DFT results

MgPtCuIn intermetallic in F-43m; SG4; unit cell volume (16 atoms): 256.4 Å³; volume per atom: 16.03 Å³
hafnium aluminum nitride (Hf₄AlN₂) in Cmcm; r2SCAN meta-GGA; unit cell volume: 423.1 Å³; number of atoms in the cell: 28; volume per atom: 15.11 Å³
Cs3KCd2F9 in P-3m1; r2SCAN meta-GGA; unit cell volume (Z = 1): 288.0 Å³; volume per atom: 19.20 Å³
CuZn₂Al intermetallic in I-4m2; r2SCAN meta-GGA; unit cell volume: 109.5 Å³; number of formula units Z: 2
Li4ClF3 in Pm-3m; DFT-LDA; unit cell volume: 80.13 Å³; number of atoms in the cell: 8; volume per atom: 10.02 Å³
nickel gold telluride (NiAuTe) in C2/m; r2SCAN+rVV10; unit cell volume: 1313 Å³; number of atoms in the cell: 72
titanium arsenide (Ti₄As₅) in P-6m2; r2SCAN meta-GGA; unit cell volume (9 atoms): 165.1 Å³
BiCu3S3 in P212121; LAK; unit cell volume: 588.0 Å³; number of atoms in the cell: 28
barium palladium bismuth arsenide (Ba₂Pd₄BiAs₃) in I4mm; DFT (PBEsol); unit cell volume: 455.7 Å³; number of atoms in the cell: 20
GeSi3 in P-4m2; MS2; unit cell volume (4 atoms): 82.87 Å³
TiAl₂ intermetallic in Pmmn; DFT (PBEsol); unit cell volume (Z = 2): 97.53 Å³
MnNi₆Al intermetallic in P4/mmm; r2SCAN meta-GGA; unit cell volume: 88.67 Å³; number of formula units Z: 1
PtAg3 in Pm-3m; PET-OMAD-S (machine-learned potential); unit cell volume: 64.26 Å³; number of formula units Z: 1
Sc₃IrCu₂Al₃ intermetallic in P-62m; r2SCAN meta-GGA; unit cell volume (9 atoms): 153.2 Å³
Co₄GaAlSn₂ intermetallic in Pmmm; r2SCAN meta-GGA; unit cell volume: 106.9 Å³; number of formula units Z: 1
BaSrGa₄ intermetallic in P6/mmm; PET-OMat-S (machine-learned potential); unit cell volume: 167.7 Å³; number of atoms in the cell: 6; volume per atom: 27.95 Å³
nickel tin germanide (Ni₁₀SnGe) in C2/m; SevenNet-0 (machine-learned potential); unit cell volume: 280.8 Å³; number of formula units Z: 2
scandium gallium nitride (Sc₄GaN₃) in P6₃/mmc; r2SCAN meta-GGA; unit cell volume (Z = 2): 216.5 Å³; volume per atom: 13.53 Å³
hafnium titanium oxide (HfTiO₄) in I-4m2; r2SCAN meta-GGA (remark: doubtful: two programs disagree under PBEsol); unit cell volume (12 atoms): 151.8 Å³; volume per atom: 12.65 Å³
barium lutetium gold selenide (BaLuAuSe₃) in Cmcm; r2SCAN meta-GGA; unit cell volume: 631.9 Å³; number of atoms in the cell: 24; volume per atom: 26.33 Å³
cesium molybdenum oxide (CsMoO₃) in Pm-3m; MACE-MPA-0 (machine-learned potential); unit cell volume (Z = 1): 70.81 Å³
cesium beryllium bromide (CsBeBr₃) in Cmc2₁; DFT (PBEsol); unit cell volume: 654.8 Å³; number of formula units Z: 4
lanthanum magnesium manganese oxide (La₂MgMnO₆) in C2/m; r2SCAN+U; unit cell volume (Z = 2): 233.4 Å³
potassium titanium oxide (K₂Ti₂O₅) in C2/m; r2SCAN+rVV10; unit cell volume: 276.1 Å³; number of formula units Z: 2